Q: What does r2SCAN + SOC give for Cd₂ZnTe₂Se [Cmc2₁]?
A: The intrinsic a-axis thermopower at 600 K is -658 uV/K, the intrinsic a-axis thermopower at 900 K is -471 uV/K, the thermoelectric power of the undoped crystal parallel to the b axis at 600 K is -750 uV/K, the thermoelectric power of the undoped crystal parallel to the b axis at 900 K is -497 uV/K, the intrinsic Scc(600 K) is -852 uV/K and the intrinsic Scc(900 K) is -553 uV/K.